Computed values

FeIr4Ga3 in R3, rhombohedral by r2SCAN meta-GGA -> cell volume V (hexagonal axes, Z = 3) 340.6 Å³, volume per atom 14.19 Å³
Al4B3N3As4 in R3m by PET-MAD-S 1.6 (machine-learned potential) -> unit-cell volume (hexagonal axes) 574.5 Å³, number of atoms in the cell 42, volume per atom 13.68 Å³